Calculated properties

Co4Ga3Pb [P4/mmm] was studied in r²SCAN (remark: doubtful), where its volume of the unit cell (Z = 1) equals 104.8 Å³.
In2AlN3 [P-3m1] was studied in GGA-PBE, where its cell volume V (6 atoms) equals 68.94 Å³.
Ni3AgSn3 [Cm] was studied in HSE12s, where its cell volume (14 atoms) equals 239.4 Å³.
Within r²SCAN, Co2NiBe6 [P-62m] is found to have a unit cell volume of 79.83 Å³ and a number of atoms in the cell of 9.
GaIn4As3N2 [Imm2] was studied in HSE, where its unit cell volume equals 424.5 Å³ and its number of atoms in the cell equals 20.
Ba2ZrTiO6 [Fm-3m] was studied in r2SCAN+rVV10, where its volume of the unit cell (40 atoms) equals 544.8 Å³.
O3-type sodium thiochromite was studied in r²SCAN, where its unit cell volume (hexagonal axes) equals 214.6 Å³ and its number of atoms in the cell equals 12.
Within GGA-PBEsol, Ba3SeTe2 [Immm] is found to have a unit cell volume (Z = 2) of 474.5 Å³ and a volume per atom of 39.54 Å³.